{"formula": "MnGe(BO3)2", "sg": "R-3", "xc": "r²SCAN+U", "in-plane (ab) electron effective mass [m_e]": 0.57, "electron effective mass along [001] [m_e]": 2.9}